Within r²SCAN+rVV10, GaPSe3S (P1) is found to have a distance between the nearest phosphorus and sulfur atoms of 2.05 Å, a distance between the nearest phosphorus and selenium atoms of 2.21 Å and a distance between the nearest gallium and sulfur atoms of 2.31 Å.

BaAg2GeTe4 (I222) was studied in r²SCAN+rVV10, where its distance between the nearest germanium and tellurium atoms equals 2.59 Å, its distance between the nearest silver and tellurium atoms equals 2.73 Å and its distance between the nearest barium and tellurium atoms equals 3.59 Å.

Within r²SCAN, Fe3CoAs8 (P2/m) is found to have a distance between the nearest iron and arsenic atoms of 2.34 Å and a distance between the nearest cobalt and arsenic atoms of 2.38 Å.

Within r²SCAN+rVV10, Cs7Fe4Te8 (Cc) is found to have a distance between the nearest iron and tellurium atoms of 2.49 Å, a first-neighbor distance r(Fe–Fe) of 2.59 Å and a distance between the nearest cesium and tellurium atoms of 3.69 Å.

Within r²SCAN, ZrPd2Au6 (C2/m) is found to have a distance between the nearest zirconium and palladium atoms of 2.83 Å, a distance between the nearest palladium and gold atoms of 2.84 Å and a first-neighbor distance r(Au–Au) of 2.85 Å.

Within r²SCAN, Ru2ZrGa (P4/mmm) is found to have a distance between the nearest ruthenium and gallium atoms of 2.66 Å and a distance between the nearest ruthenium and zirconium atoms of 2.78 Å.

Y2PdAg (Fm-3m) was studied in r²SCAN, where its distance between the nearest yttrium and silver atoms equals 3.08 Å and its distance between the nearest yttrium and palladium atoms equals 3.08 Å.

BiGaTeCl4 (I-4) was studied in r²SCAN+rVV10, where its distance between the nearest gallium and chlorine atoms equals 2.15 Å and its distance between the nearest bismuth and tellurium atoms equals 2.97 Å.

Within r²SCAN+rVV10, PtSeO3 (C2/m) is found to have a distance between the nearest selenium and oxygen atoms of 1.69 Å and a distance between the nearest platinum and oxygen atoms of 2.01 Å.

Within r²SCAN, Na3Ag3P2 (R-3m) is found to have a distance between the nearest silver and phosphorus atoms of 2.46 Å, a distance between the nearest sodium and phosphorus atoms of 2.84 Å and a first-neighbor distance r(Na–Na) of 3.52 Å.

Within r²SCAN, Na10CaSn12 (I-43m) is found to have a first-neighbor distance r(Sn–Sn) of 2.89 Å, a distance between the nearest sodium and tin atoms of 3.22 Å and a distance between the nearest calcium and tin atoms of 3.44 Å.

Within r²SCAN, Ti6RhSe2 (P-62m) is found to have a distance between the nearest titanium and rhodium atoms of 2.48 Å and a distance between the nearest titanium and selenium atoms of 2.64 Å.

LiPd4P2 (Cmmm) was studied in r²SCAN, where its first-neighbor distance r(P–P) equals 2.16 Å, its distance between the nearest palladium and phosphorus atoms equals 2.30 Å and its distance between the nearest lithium and palladium atoms equals 2.95 Å.

Within r²SCAN, ordered Hf0.5Zr0.5Ni3 (P63/mmc) is found to have a first-neighbor distance r(Ni–Ni) of 2.45 Å, a distance between the nearest zirconium and nickel atoms of 2.61 Å and a distance between the nearest hafnium and nickel atoms of 2.62 Å.

Within r²SCAN+rVV10, BaPtCl6 (C2/c) is found to have a distance between the nearest platinum and chlorine atoms of 2.33 Å and a distance between the nearest barium and chlorine atoms of 3.15 Å.

Ca2AgGe3 (Fmmm) was studied in r²SCAN, where its first-neighbor distance r(Ge–Ge) equals 2.42 Å, its distance between the nearest silver and germanium atoms equals 2.49 Å, its distance between the nearest calcium and germanium atoms equals 3.23 Å and its distance between the nearest calcium and silver atoms equals 3.28 Å.

Within r²SCAN, Ti2NbFe3 (P4/mmm) is found to have a distance between the nearest titanium and iron atoms of 2.61 Å and a distance between the nearest niobium and iron atoms of 2.64 Å.

HfZn2Sn (P4/mmm) was studied in r²SCAN, where its distance between the nearest hafnium and zinc atoms equals 2.93 Å and its distance between the nearest zinc and tin atoms equals 2.93 Å.

C20H26N4O6S2 (P-1) was studied in r²SCAN+rVV10, where its distance between the nearest oxygen and sulfur atoms equals 1.52 Å.

Y5AsTe4 (I4/mmm) was studied in r²SCAN+rVV10, where its distance between the nearest yttrium and arsenic atoms equals 2.76 Å and its distance between the nearest yttrium and tellurium atoms equals 3.03 Å.

kappa-phase Zr9Mo4O3 was studied in r²SCAN, where its distance between the nearest zirconium and oxygen atoms equals 2.23 Å and its first-neighbor distance r(Mo–Mo) equals 2.67 Å.

WRu7 (P-6m2) was studied in r²SCAN, where its first-neighbor distance r(Ru–Ru) equals 2.64 Å and its distance between the nearest tungsten and ruthenium atoms equals 2.68 Å.

La2PdPt4Sn3 (P-4m2) was studied in r²SCAN, where its distance between the nearest platinum and tin atoms equals 2.59 Å, its distance between the nearest palladium and platinum atoms equals 2.72 Å and its distance between the nearest lanthanum and platinum atoms equals 3.30 Å.

BaV2O6 (P-31m) was studied in r²SCAN, where its distance between the nearest vanadium and oxygen atoms equals 1.86 Å and its distance between the nearest barium and oxygen atoms equals 2.72 Å.